BaNi3O4 (C2/c) by r²SCAN+U → maximum local moment m_max 1.62 μ_B, Js 0.23 T, E(lowest non-FM order) − E(FM) -42 meV per magnetic atom
LaVO₂N (C2) by r2SCAN meta-GGA → maximum local moment m_max 0.83 μ_B, Js 0.00 T, E(lowest non-FM order) − E(FM) -27 meV per magnetic atom
Sc₂CuAl₃ (P6₃/mmc) by r2SCAN meta-GGA → maximum local moment m_max 0.10 μ_B, Js 0.04 T, Fermi-level spin polarization magnitude 13 %, E(lowest non-FM order) − E(FM) 0.0 meV per magnetic atom
Mn9Fe4Si3 (P-43m) by r2SCAN meta-GGA → maximum local moment m_max 3.30 μ_B, Js 0.68 T, Fermi-level spin polarization magnitude 99 %
CrWCl₆ (P312) by r²SCAN+U (remark: the magnetic order is undecided) → maximum local moment m_max 2.82 μ_B, Js 0.34 T, E(lowest non-FM order) − E(FM) 0.0 meV per magnetic atom
Li4ReO5 (I4/m) by r2SCAN meta-GGA → maximum local moment m_max 0.41 μ_B, Js 0.00 T, Fermi-level spin polarization magnitude 0.0 %, E(lowest non-FM order) − E(FM) -4 meV per magnetic atom
FeZnGe (P4/nmm) by r²SCAN+rVV10 → maximum local moment m_max 2.59 μ_B, Js 0.64 T, Fermi-level spin polarization magnitude 6 %, E(lowest non-FM order) − E(FM) 29.3 meV per magnetic atom
AgCrSi₂O₆ (C2/c) by r2SCAN meta-GGA (remark: the magnetic order is undecided) → maximum local moment m_max 2.42 μ_B, Js 0.32 T, E(lowest non-FM order) − E(FM) 0.0 meV per magnetic atom